Simulation summary

PtV3O9 in C2/c by r²SCAN -> ⟨q_Bader⟩(Pt) 1.74 e, ⟨q_Bader⟩(V) 2.26 e, ⟨q_Bader⟩(O) -0.95 e